DFT results

Task: estimate the r2SCAN result for NaLa12Sn2VO24 in R3.
Answer: formation energy from the elements -3.27 eV atom⁻¹